Computed values

Q: What does the study of doping limits (r²SCAN, against HSE06's band edges) give for rock-salt ScN (Fm-3m)?
A: The EF − EV at the p-type doping limit is -0.39 eV, the upper limit of the Fermi level under n-type doping, measured down from the CBM is -2.50 eV and the lower of the two doping limits, each measured into the gap from its band edge is -2.50 eV.